Formula, Symmetry, System, Method, Remark, Result
YP7, P21/c, electrons, r2SCAN + spin-orbit coupling, "The undoped crystal's own electrons and holes change the coefficient by 10 μV/K or more up to 10¹⁸ per cm³ at 600 K and up to 10¹⁹ at 900 K, and the second set's often at heavier doping and lower temperature too. Those values hang on the gap, and on giving electrons and holes the same relaxation time. r2SCAN usually makes a gap too narrow. HSE06 gives these bands a gap of 1.14 eV", highest power factor over relaxation time (300 K) 9.5 ×10¹⁰ W/(m K² s); highest power factor over relaxation time (600 K) 22 ×10¹⁰ W/(m K² s); highest power factor over relaxation time (900 K) 33 ×10¹⁰ W/(m K² s)
Mg3CdTe4, P-4m2, electrons, HSE06 + spin-orbit coupling, -, "highest power factor over relaxation time (with a coefficient of at least 100 microvolt per K, 900 K) 8.3 ×10¹⁰ W/(m K² s)"
Ba3LaIrO6, R-3c, electrons as charge carriers, r2SCAN + spin-orbit coupling, -, highest power factor over relaxation time (300 K) 8.3 ×10¹⁰ W/(m K² s); highest power factor over relaxation time (600 K) 20 ×10¹⁰ W/(m K² s); highest power factor over relaxation time (900 K) 28 ×10¹⁰ W/(m K² s)
CuCd2GaSe4, I-42m, hole transport, r2SCAN + spin-orbit coupling, "The undoped crystal's own electrons and holes change the coefficient by 10 μV/K or more up to 10¹⁸ per cm³ at 600 K and up to 10¹⁹ at 900 K, and the second set's often at heavier doping and lower temperature too. Those values, of which some even have their sign reversed, hang on the gap, and on giving electrons and holes the same relaxation time. r2SCAN usually makes a gap too narrow. HSE06 gives these bands a gap of 1.29 eV", "highest power factor over relaxation time (with a coefficient of at least 100 microvolt per K, 300 K) 11 ×10¹⁰ W/(m K² s)"
P-Cu2WS4, -, electrons as charge carriers, HSE06 + spin-orbit coupling, -, highest power factor over relaxation time (300 K) 8.6 ×10¹⁰ W/(m K² s); highest power factor over relaxation time (600 K) 23 ×10¹⁰ W/(m K² s); highest power factor over relaxation time (900 K) 35 ×10¹⁰ W/(m K² s)
4H-ZnSe, -, hole transport, HSE06 + spin-orbit coupling, -, highest power factor over relaxation time (300 K) 6.0 ×10¹⁰ W/(m K² s); highest power factor over relaxation time (600 K) 14 ×10¹⁰ W/(m K² s)
Ag2MgGeTe4, I-42m, electrons as charge carriers, r2SCAN + spin-orbit coupling, "The undoped crystal's own electrons and holes change the coefficient by 10 μV/K or more up to 10¹⁹ per cm³ at 600 K and up to 10²⁰ at 900 K, and the second set's often at heavier doping and lower temperature too. Those values hang on the gap, and on giving electrons and holes the same relaxation time. r2SCAN usually makes a gap too narrow. HSE06 gives these bands a gap of 0.60 eV", "highest power factor over relaxation time (with a coefficient of at least 100 microvolt per K, 300 K) 4.9 ×10¹⁰ W/(m K² s)"
double perovskite Sr2AlTaO6, -, hole transport, r2SCAN + spin-orbit coupling, -, highest power factor over relaxation time (300 K) 32 ×10¹⁰ W/(m K² s); highest power factor over relaxation time (600 K) 67 ×10¹⁰ W/(m K² s); highest power factor over relaxation time (900 K) 89 ×10¹⁰ W/(m K² s)
CaO2, Pna2_1, hole transport, r2SCAN + spin-orbit coupling, "The holes are so heavy that they may hop rather than move in bands, which the calculation assumes", highest power factor over relaxation time (300 K) 20 ×10¹⁰ W/(m K² s); highest power factor over relaxation time (600 K) 27 ×10¹⁰ W/(m K² s); highest power factor over relaxation time (900 K) 29 ×10¹⁰ W/(m K² s)
SrPtGeO5, C2/c, hole transport, r2SCAN + spin-orbit coupling, "The undoped crystal's own electrons and holes change the coefficient by 10 μV/K or more up to 10¹⁹ per cm³ at 600 K and up to 10²⁰ at 900 K, and the second set's often at heavier doping and lower temperature too. Those values, of which some even have their sign reversed, hang on the gap, and on giving electrons and holes the same relaxation time. r2SCAN usually makes a gap too narrow. HSE06 gives these bands a gap of 1.90 eV", highest power factor over relaxation time (300 K) 26 ×10¹⁰ W/(m K² s); highest power factor over relaxation time (600 K) 39 ×10¹⁰ W/(m K² s); highest power factor over relaxation time (900 K) 47 ×10¹⁰ W/(m K² s)
Ruddlesden–Popper antiperovskite Li7O2Br3, -, hole transport, HSE06 + spin-orbit coupling, -, highest power factor over relaxation time (300 K) 17 ×10¹⁰ W/(m K² s); highest power factor over relaxation time (600 K) 38 ×10¹⁰ W/(m K² s); highest power factor over relaxation time (900 K) 44 ×10¹⁰ W/(m K² s)
LiGe, I4_1/a, electrons as charge carriers, HSE06 + spin-orbit coupling, -, highest power factor over relaxation time (300 K) 13 ×10¹⁰ W/(m K² s); highest power factor over relaxation time (600 K) 32 ×10¹⁰ W/(m K² s); highest power factor over relaxation time (900 K) 46 ×10¹⁰ W/(m K² s)
Zn3(BO3)2, P-1, electrons as charge carriers, r2SCAN + spin-orbit coupling, -, highest power factor over relaxation time (300 K) 2.8 ×10¹⁰ W/(m K² s); highest power factor over relaxation time (600 K) 7.8 ×10¹⁰ W/(m K² s); highest power factor over relaxation time (900 K) 14 ×10¹⁰ W/(m K² s)
CdZnO2, P-4m2, hole transport, r2SCAN + spin-orbit coupling, "The undoped crystal's own electrons and holes change the coefficient by 10 μV/K or more up to 10¹⁹ per cm³ at 600 K and up to 10²⁰ at 900 K, and the second set's often at heavier doping and lower temperature too. Those values, of which some even have their sign reversed, hang on the gap, and on giving electrons and holes the same relaxation time. r2SCAN usually makes a gap too narrow. HSE06 gives these bands a gap of 1.44 eV", "highest power factor over relaxation time (with a coefficient of at least 100 microvolt per K, 300 K) 14 ×10¹⁰ W/(m K² s)"
γ′-GaSe, R-3m, holes, HSE06 + spin-orbit coupling, -, highest power factor over relaxation time (300 K) 5.0 ×10¹⁰ W/(m K² s); highest power factor over relaxation time (600 K) 13 ×10¹⁰ W/(m K² s); highest power factor over relaxation time (900 K) 22 ×10¹⁰ W/(m K² s)
Zr2TiNi3PdAs4, Pm, electrons as charge carriers, HSE06 + spin-orbit coupling, -, highest power factor over relaxation time (300 K) 5.6 ×10¹⁰ W/(m K² s); highest power factor over relaxation time (600 K) 13 ×10¹⁰ W/(m K² s); highest power factor over relaxation time (900 K) 13 ×10¹⁰ W/(m K² s)
Al2SeO6, Pnnm, electrons as charge carriers, r2SCAN + spin-orbit coupling, -, "highest power factor over relaxation time (with a coefficient of at least 100 microvolt per K, 300 K) 3.4 ×10¹⁰ W/(m K² s)"
CaLa2Ta2N6, I4/mmm, electrons as charge carriers, HSE06 + spin-orbit coupling, -, highest power factor over relaxation time (300 K) 8.1 ×10¹⁰ W/(m K² s); highest power factor over relaxation time (600 K) 25 ×10¹⁰ W/(m K² s); highest power factor over relaxation time (900 K) 42 ×10¹⁰ W/(m K² s)
cubic HfV2O7, Pa-3, electrons as charge carriers, HSE06 + spin-orbit coupling, -, highest power factor over relaxation time (300 K) 11 ×10¹⁰ W/(m K² s); highest power factor over relaxation time (600 K) 28 ×10¹⁰ W/(m K² s); highest power factor over relaxation time (900 K) 39 ×10¹⁰ W/(m K² s)
Ag2BeSiTe4, I-4, electrons as charge carriers, HSE06 + spin-orbit coupling, -, "highest power factor over relaxation time (with a coefficient of at least 100 microvolt per K, 600 K) 16 ×10¹⁰ W/(m K² s)"
MgCd2S3, Cmc21, holes, r2SCAN + spin-orbit coupling, -, highest power factor over relaxation time (300 K) 13 ×10¹⁰ W/(m K² s); highest power factor over relaxation time (600 K) 34 ×10¹⁰ W/(m K² s); highest power factor over relaxation time (900 K) 50 ×10¹⁰ W/(m K² s)
LiBa2ReN4, P2_1/m, hole transport, r2SCAN + spin-orbit coupling, -, highest power factor over relaxation time (300 K) 11 ×10¹⁰ W/(m K² s); highest power factor over relaxation time (600 K) 15 ×10¹⁰ W/(m K² s); highest power factor over relaxation time (900 K) 16 ×10¹⁰ W/(m K² s)
SrAu2SnS4, I222, hole transport, r2SCAN + spin-orbit coupling, "The undoped crystal's own electrons and holes change the coefficient by 10 μV/K or more up to 10¹⁸ per cm³ at 900 K, and the second set's often at heavier doping and lower temperature too. Those values hang on the gap, and on giving electrons and holes the same relaxation time. r2SCAN usually makes a gap too narrow. HSE06 gives these bands a gap of 1.50 eV", highest power factor over relaxation time (300 K) 4.0 ×10¹⁰ W/(m K² s); highest power factor over relaxation time (600 K) 10 ×10¹⁰ W/(m K² s); highest power factor over relaxation time (900 K) 17 ×10¹⁰ W/(m K² s)
Y2ZnPtO6, P2_1/c, electrons as charge carriers, HSE06 + spin-orbit coupling, -, highest power factor over relaxation time (300 K) 11 ×10¹⁰ W/(m K² s); highest power factor over relaxation time (600 K) 29 ×10¹⁰ W/(m K² s); highest power factor over relaxation time (900 K) 41 ×10¹⁰ W/(m K² s)
BaYAuSe3, Cmcm, holes, HSE06 + spin-orbit coupling, -, "highest power factor over relaxation time (with a coefficient of at least 100 microvolt per K, 300 K) 3.1 ×10¹⁰ W/(m K² s); highest power factor over relaxation time (with a coefficient of at least 100 microvolt per K, 600 K) 14 ×10¹⁰ W/(m K² s)"
Y2VO4(AsO4), I-4m2, electrons as charge carriers, r2SCAN + spin-orbit coupling, -, highest power factor over relaxation time (300 K) 5.5 ×10¹⁰ W/(m K² s); highest power factor over relaxation time (600 K) 11 ×10¹⁰ W/(m K² s); highest power factor over relaxation time (900 K) 13 ×10¹⁰ W/(m K² s)
SrBiO2Cl, Cmcm, electrons as charge carriers, r2SCAN + spin-orbit coupling, -, highest power factor over relaxation time (300 K) 16 ×10¹⁰ W/(m K² s); highest power factor over relaxation time (600 K) 28 ×10¹⁰ W/(m K² s); highest power factor over relaxation time (900 K) 35 ×10¹⁰ W/(m K² s)
Cs3As5O9, P31m, electrons as charge carriers, HSE06 + spin-orbit coupling, -, highest power factor over relaxation time (300 K) 3.6 ×10¹⁰ W/(m K² s); highest power factor over relaxation time (600 K) 9.9 ×10¹⁰ W/(m K² s); highest power factor over relaxation time (900 K) 16 ×10¹⁰ W/(m K² s)
ZnSnAsP, Cc, hole transport, r2SCAN + spin-orbit coupling, "The undoped crystal's own electrons and holes change the coefficient by 10 μV/K or more up to 10¹⁸ per cm³ at 900 K, and the second set's often at heavier doping and lower temperature too. Those values hang on the gap, and on giving electrons and holes the same relaxation time. r2SCAN usually makes a gap too narrow. HSE06 gives these bands a gap of 1.14 eV", highest power factor over relaxation time (300 K) 10 ×10¹⁰ W/(m K² s); highest power factor over relaxation time (600 K) 35 ×10¹⁰ W/(m K² s); highest power factor over relaxation time (900 K) 67 ×10¹⁰ W/(m K² s)
YSi3N5, P2_12_12_1, electrons as charge carriers, r2SCAN + spin-orbit coupling, -, highest power factor over relaxation time (300 K) 15 ×10¹⁰ W/(m K² s); highest power factor over relaxation time (600 K) 16 ×10¹⁰ W/(m K² s)
MgCdZn2O4, I-42m, electrons, HSE06 + spin-orbit coupling, -, highest power factor over relaxation time (300 K) 2.1 ×10¹⁰ W/(m K² s); highest power factor over relaxation time (600 K) 5.9 ×10¹⁰ W/(m K² s); highest power factor over relaxation time (900 K) 11 ×10¹⁰ W/(m K² s)
CaZnO2, P3_121, hole transport, HSE06 + spin-orbit coupling, "The holes are so heavy that they may hop rather than move in bands, which the calculation assumes", highest power factor over relaxation time (300 K) 21 ×10¹⁰ W/(m K² s); highest power factor over relaxation time (600 K) 26 ×10¹⁰ W/(m K² s); highest power factor over relaxation time (900 K) 25 ×10¹⁰ W/(m K² s)